Simulation summary

ScSbGa2YN5 (Imm2); PET-OMAD-S (machine-learned potential); unit cell volume 286.7 Å³; number of formula units Z 2; volume per atom 14.34 Å³
Mg3Ni2In7 (Cmmm); DFT (r2SCAN); unit cell volume (Z = 2) 512.9 Å³
AlMo5 (Cmmm); DFT (PBEsol); unit cell volume 182.0 Å³; number of atoms in the cell 12; volume per atom 15.17 Å³
Sc4FeAg (C2/c); DFT (r2SCAN); unit cell volume 503.0 Å³; number of formula units Z 4
Sr8CrHf7N16 (C2/m); r²SCANh; unit cell volume 896.0 Å³; number of atoms in the cell 64
PdCoB (Fmmm); DFT (PBE); unit cell volume (24 atoms) 252.4 Å³; volume per atom 10.52 Å³
Zn4SSe2Te (I-42m); hybrid DFT (HSE06); unit cell volume 377.9 Å³; number of atoms in the cell 16
colquiriite LiCaAlF6; rVV10; unit cell volume 212.2 Å³; number of formula units Z 2; volume per atom 11.79 Å³
Ca2La3Ge5 (Cmcm); DFT (r2SCAN); unit cell volume (80 atoms) 2087 Å³
La3Cu3Sb4 (I-43d); DFT (r2SCAN); unit cell volume 966.0 Å³; number of formula units Z 4; volume per atom 24.15 Å³
Y2Co2Sn (P2/m); PET-OMat-S (machine-learned potential); unit cell volume 102.0 Å³; number of atoms in the cell 5
Cs3K2LiBi2 (R-3m); hybrid DFT (HSE06); unit cell volume (hexagonal axes) 1069 Å³; number of formula units Z 3; volume per atom 44.56 Å³
Ag2CuAl3 (P3m1); DFT (r2SCAN); unit cell volume 93.13 Å³; number of atoms in the cell 6
Zn3SiSe (P3m1); r²SCAN+D3(BJ); unit cell volume (5 atoms) 97.59 Å³
CaAgMgSi2 (I-4m2); MS-PBEl; unit cell volume 201.3 Å³; number of atoms in the cell 10
V6RhPd (Pm-3); DFT (PBEsol); unit cell volume (8 atoms) 106.0 Å³; volume per atom 13.25 Å³
Ge4SeTe3 (C2/m); DFT (r2SCAN); unit cell volume (16 atoms) 407.4 Å³
VWAsP (Pmn21); PET-OMAD-S (machine-learned potential); unit cell volume (8 atoms) 116.2 Å³; volume per atom 14.53 Å³
Sr12PdSn5O24 (P-1); r²SCANh; unit cell volume 611.5 Å³; number of atoms in the cell 42; volume per atom 14.56 Å³
Sr2Ca2SbBiO (I4mm); DFT (PBEsol); unit cell volume (Z = 2) 383.5 Å³
Ba15Sn8MoTe24 (P1); DFT (PBEsol); unit cell volume (48 atoms) 1821 Å³
Zn2SnO4 (Pbam); MACE-MPA-0 (machine-learned potential); unit cell volume 169.4 Å³; number of atoms in the cell 14
Ba3CrS5 (P63/mcm); DFT (PBE); unit cell volume (Z = 2) 450.4 Å³
Ta3V2CN4 (P-6m2); DFT (PBEsol); unit cell volume 99.18 Å³; number of atoms in the cell 10